Au2KP in I-42d by SCAN (remark: doubtful) -> effective mass of electrons 0.39 m_e
Hg3Sc2Sb4 in P-43m by revTPSS -> effective mass of electrons 0.40 m_e
C10H15AuClOP in P-1 by r2SCAN+rVV10 -> effective mass of electrons 7.40 m_e
LuAgCs2Cl6 in Fm-3m by r2SCAN+rVV10 -> effective mass of electrons 0.37 m_e
Al2BeS4 in I-42m by r2SCAN -> effective mass of electrons 0.41 m_e
BiIrTi in F-43m by r2SCAN -> effective mass of electrons 0.30 m_e
C9H15N5O3 in P-1 by r2SCAN+rVV10 -> effective mass of electrons 5.30 m_e
MoHg3Se2F6 in P-1 by r2SCAN+U -> effective mass of electrons 0.68 m_e
Ge2H6O2Se in Cmcm, with the lattice vectors of Ge2H6O2S by HSE03 (remark: doubtful) -> effective mass of electrons 0.83 m_e
Ti2ICl3 in Pmn21 by r2SCAN+U+rVV10 -> effective mass of electrons 6.70 m_e
LiAlSi2O6·H2O in P1 by r2SCAN -> effective mass of electrons 0.53 m_e
La2Ag2O2TeS in P4mm by r2SCAN -> effective mass of electrons 0.39 m_e
WLaBa2O6 in C2/m by r2SCAN+U -> effective mass of electrons 0.99 m_e
InAsO4 in Cmmm by TASK -> effective mass of electrons 0.24 m_e
HfCaN2 in I-42d by r2SCAN -> effective mass of electrons 0.52 m_e
MgLi2SiSe3S in P1 by N12 -> effective mass of electrons 0.53 m_e